Computed values

EuAu3(CN)6·3H2O (space group P6_3/mcm, No. 193) was studied in HSE06 hybrid DFT, where its computed least direct gap equals 0.22 eV.
zinc-blende BeS (space group F-43m) was studied in evGW0 from r²SCAN, where its least direct gap by evGW0 equals 7.86 eV.